Simulation summary

crystal & space group & method & constant-volume heat capacity at 50 K [J/(mol K)] & constant-volume heat capacity at 100 K [J/(mol K)] & constant-volume heat capacity at 200 K [J/(mol K)] & constant-volume heat capacity at 298 K [J/(mol K)] & constant-volume heat capacity at 600 K [J/(mol K)] & constant-volume heat capacity at 1000 K [J/(mol K)] \\
\hline
Sc$_{2}$(SeO$_{3}$)(SeO$_{4}$)(TeO$_{3}$) & P2$_{1}$/c & DFT-r2SCAN & 54 & 129 & 225 & 278 & 340 & 362 \\